Simulation summary

We ran PBEsol on hafnium zirconium nitride (HfZr$_2$N$_3$) (space group I4/mmm) and found that its bulk resistivity at room temperature is 13.4 μΩ·cm.
We ran r2SCAN on the Ti-Nb-Al compound TiNbAl$_2$ (space group I4/mmm) and found that its bulk resistivity at room temperature is 20.9 μΩ·cm.